Formula, Space group, Functional, Result
rhombohedral FrFeF6, R-3m, r2SCAN+U shifted to the HSE06 gap, n(E ⊥ c) at 589 nm 1.76; refractive index for 589 nm light polarised parallel to the c-axis 1.75
Tl2TeOF4, Cmcm, r2SCAN+rVV10 shifted to the HSE06 gap, index of refraction along a at a wavelength of 589 nm 1.96; refractive index n_b at 589 nm 1.96; refractive index for 589 nm light polarised parallel to the c-axis 1.99
trigonal RbLi2AcSb2, P-3m1, r2SCAN+rVV10 shifted to the HSE06 gap, n(E ⊥ c) at 589 nm 4.72; refractive index for 589 nm light polarised parallel to the c-axis 3.25
orthorhombic Rb2Mg3GeAs4, C222, r2SCAN+rVV10 shifted to the HSE06 gap, index of refraction along a at a wavelength of 589 nm 2.85; refractive index n_b at 589 nm 2.58; refractive index for 589 nm light polarised parallel to the c-axis 2.80
rhombohedral K6Be4O(CO3)6, R-3, r2SCAN shifted to the HSE06 gap, n(E ⊥ c) at 589 nm 1.51; refractive index for 589 nm light polarised parallel to the c-axis 1.50
triclinic C9H13Cl2CoNS2, P-1, r2SCAN+rVV10 shifted to the HSE06 gap, index of refraction at 35° to the a-axis for a wavelength of 589 nm 1.72; 589 nm refractive index along an indicatrix axis inclined at 51° to b 1.80; 589 nm refractive index along an indicatrix axis inclined at 42° to b 1.82
monoclinic Bi2IrS4Br, C2/m, r2SCAN shifted to the HSE06 gap with spin–orbit coupling, "refractive index at 9° from [001] at a wavelength of 589 nm 3.42; refractive index (589 nm, nearly ⊥ bc plane) 3.99; refractive index n_b at 589 nm 4.35"
hexagonal Ba3SrTa2O9, P6_3/m, r2SCAN shifted to the HSE06 gap, n(E ⊥ c) at 589 nm 1.97; refractive index for 589 nm light polarised parallel to the c-axis 1.91
monoclinic Cu2CdSnSeS3, Cm, r2SCAN shifted to the HSE06 gap, refractive index n_b at 589 nm 3.06; index of refraction at 3° to the a-axis for a wavelength of 589 nm 3.09; refractive index at 589 nm approximately along c* 3.27
LiPdGeO4, Imma, r2SCAN shifted to the HSE06 gap, index of refraction along a at a wavelength of 589 nm 2.47; refractive index n_b at 589 nm 2.59; refractive index for 589 nm light polarised parallel to the c-axis 2.79
LiAuI2, R-3m, r2SCAN+rVV10 shifted to the HSE06 gap, n(E ⊥ c) at 589 nm 1.98; refractive index for 589 nm light polarised parallel to the c-axis 2.50
orthorhombic RbLuF4, Cmcm, r2SCAN shifted to the HSE06 gap, index of refraction along a at a wavelength of 589 nm 1.41; refractive index n_b at 589 nm 1.43; refractive index for 589 nm light polarised parallel to the c-axis 1.41